* CdLi2Cl4(110) slab [Imma]: r2SCAN+rVV10 surface χ (semilocal DFT) 3.33 eV, surface ionization potential (semilocal DFT) 7.70 eV
* Hf3S5Te [P3m1], Sb substituting for Te, 1-in-4 replacement: OFR2 (remark: doubtful: it includes the strain energy of another functional's geometry) substitution energy 1.23 eV
* MgNb2RuSe6 [P-1]: r2SCAN+rVV10 mass per unit volume 6.28 g/cc, energy above the convex hull of competing phases 41 meV atom⁻¹, cohesion energy 4.79 eV/atom
* InZn2Pt [P63/mmc]: DFT (r2SCAN) Im ε_inter at ħω = 0.5 eV 38, Im ε_inter at ħω = 0.75 eV 26, Im ε_inter at ħω = 1 eV 14, Im ε_inter at ħω = 1.25 eV 9.7, Im ε_inter at ħω = 1.5 eV 14, Im ε_inter at ħω = 2 eV 20
* Ba6Te5S [C2/m]: r2SCAN+rVV10 energy spacing of the two uppermost valence bands 0.00 eV
* AlZn2AgSe4 [I-42m]: DFT (r2SCAN) incompressibility 63 GPa
* Pa2BrCl8 [C2/m]: r2SCAN+rVV10 volume magnetization μ0M 0.031 T
* Al9NiRu2Ta4 [P4mm], (001) biaxial strain, ε∥ = -4.5%, ε⊥ = 0: hybrid DFT (HSE06) density of states within about 0.4 eV of the Fermi energy 0.452 states/eV per atom, ΔE vs. the undeformed cell 80.26 meV atom⁻¹, direction-averaged in-plane stress σip (positive for tension) -20.91 GPa
* TaOI2 [C2/m]: r2SCAN+rVV10 electron effective mass along b 0.53 m0, electron m* at 5° relative to the c axis 0.77 m0, electron effective mass m* along a direction tilted 5° from the reciprocal axis a* 4.0 m0
* NaLiSc2S4 [P3m1], -3% biaxial strain in the (0001) plane: hybrid DFT (HSE06) CBM effective mass 0.68 m0
* CaFe2Si2 [I4/mmm], +2% uniaxial strain along [100], other dimensions held: DFT (r2SCAN) lowest zone-center optical phonon frequency (negative if imaginary) 155.7 1/cm
* InTi2N MAX phase: hybrid DFT (HSE06) V/N 14.1 Å³/atom
* MoBi2O6 [Cmce]: DFT (r2SCAN) average QTAIM atomic volume of Bi 18.0 Å^3, average QTAIM atomic volume of Mo 8.4 Å^3, average QTAIM atomic volume of O 12.6 Å^3
* C3BrN [P21/m], at 2 GPa: HSE06+D3 lowest zone-center optical phonon frequency (negative if imaginary) 41.80 1/cm
* CS2 [Cmce]: DFT-LDA (remark: doubtful: it relaxed to a cell whose proportions differ from the given one's by over 8%) calculated minimum direct band gap 2.330 eV
* Mo4SiB4 [C2], nonmagnetic calculation: DFT (r2SCAN) mass per unit volume 8.01 g/cc, cohesion energy 6.18 eV/atom, D(EF) 0.331 per eV per atom
* ordered CuInSi0.5Ge0.5Se4 [C2]: OFR2 (remark: doubtful: it includes the strain energy of another functional's geometry) formation enthalpy -0.43 eV/atom
* Ni3Sc [P63/mmc]: DFT (r2SCAN) Sc 3d orbital occupancy per atom 2.0, centroid of the occupied Sc 3d PDOS (EF = 0) -2.38 eV, Ni 3d orbital occupancy per atom 8.9, centroid of the occupied Ni 3d PDOS (EF = 0) -1.86 eV
* Ag3Pd3InSb [Imm2], -1.2% biaxial strain in the (010) plane: hybrid DFT (HSE06) V/N 17.4 Å³/atom
* Sn2Ca6O [Fm-3m], H interstitial: the study of a defect (r2SCAN, against HSE06's band edges) E_f(defect) at EF = (EV + EC)/2 for the most favorable chemical potentials 0.01 eV
* Al3BP3Sb [Amm2]: DD-RSH-CAM calculated minimum direct band gap 1.518 eV
* Y6GaAl5 [Cmmm]: DFT (r2SCAN) plasma energy ħω_p 3.66 eV, root mean square (RMS) electron velocity on the Fermi surface 5.96 ×10⁵ m/s, ρλ 23.5 ×10⁻¹⁶ Ω m², lowest free-carrier plasma energy 3.65 eV, max. plasma freq. 3.67 eV, ρ0λ along the best axis 23.3 ×10⁻¹⁶ Ω m²
* F-43m SiGe(110) on Fd-3m Ge(110): r2SCAN+rVV10 with HSE06 band edges valence band offset Ev(SiGe) − Ev(Ge) -0.454 eV, conduction band offset Ec(SiGe) − Ec(Ge) -0.116 eV
* Au2Se3O10 [Cmc21], Au interstitial: hybrid DFT (HSE06) (remark: further charges may be stable) (+2/+1) CTL above the VBM 0.46 eV, (+2/+1) CTL below the CBM 2.20 eV
* InAu4Pd [C2/m]: DFT (r2SCAN) average QTAIM atomic volume of Pd 16.2 Å^3, average QTAIM atomic volume of Au 18.5 Å^3, average QTAIM atomic volume of In 14.9 Å^3
* chalcopyrite MnGeAs2, geometry: r2SCAN: hybrid DFT (HSE06) calculated E_gap 1.65 eV
* ScHf4N5 [R-3m]: DFT (r2SCAN) average QTAIM atomic volume of Sc 8.9 Å^3, average QTAIM atomic volume of Hf 11.0 Å^3, average QTAIM atomic volume of N 12.5 Å^3
* Hf5Co6Zn [Immm]: DFT (r2SCAN) Fermi-level DOS projected onto Hf 5d orbitals (per eV per Hf atom) 0.35, Fermi-level DOS projected onto Co 3d orbitals (per eV per Co atom) 0.15, Fermi-level DOS projected onto Zn 3d orbitals (per eV per Zn atom) 0.006
* Pb2VO9P2 [P21/c]: r2SCAN+U mean atoms-in-molecules (AIM) charge on Pb 1.53 e, mean atoms-in-molecules (AIM) charge on V 2.19 e, mean atoms-in-molecules (AIM) charge on P 3.87 e, mean atoms-in-molecules (AIM) charge on O -1.44 e
* β-Al0.75In0.25GaO3/β-AlGaO3 heterojunction grown on β-Al0.75In0.25GaO3(−201): a dielectric-dependent hybrid + SOC (remark: this method failed a lab check: barrier for holes) valence band offset Ev(β-Al0.75In0.25GaO3) − Ev(β-AlGaO3) 0.229 eV
* HfSc3Sb4 [Cmmm]: r2SCAN+rVV10 incompressibility 80 GPa
* Mg2Zn3Si2O10 [C2221]: DFT (r2SCAN) calculated E_gap 2.66 eV